First-principles data

At the r2SCAN meta-GGA level, Li2Lu2N7Y4 [R-3m] shows a magnetic moment per formula unit of 0.00 μB.

According to r2SCAN+rVV10, TlAgS [Pnma] has a total spin moment of 0.00 μB per formula unit.

According to r2SCAN meta-GGA, In2Ir3S2 [R-3m] has a net magnetic moment of 0.00 μB per formula unit.

According to HSE06 hybrid DFT, S3SbSc [Pnma] has a magnetic moment per formula unit of 0.00 μB.

At the r2SCAN meta-GGA level, Pt5SiTi [I4/mmm] shows a net magnetic moment per formula unit of 0.00 μB.

At the r2SCANh level, As32Be7Cd8Si16Sn [I-4] shows a net moment per formula unit of 0.00 μB.

At the r2SCAN+U level, AuCu7GdLa23O48 [P1] (remark: the magnetic order is undecided) shows a magnetic moment per formula unit of 7.00 μB.

According to r2SCAN meta-GGA, Co5Fe3Pt [Imm2] (remark: another spin order may be lower) has a magnetic moment per formula unit of 18.08 μB.